## CI4 (No. 121)
r²SCAN+D4 results
unit-cell volume (10 atoms): 379.5 Å³

## Li2Mn5Ga3Al2 (P4/mmm)
r²SCAN results
volume of the conventional unit cell: 171.7 Å³
number of formula units Z: 1

## AsNaO6U (No. 2)
r²SCAN results
cell volume (Z = 2): 287.6 Å³

## stannite-type CdCu2Se4Sn
PBEsol results
cell volume V (16 atoms): 385.4 Å³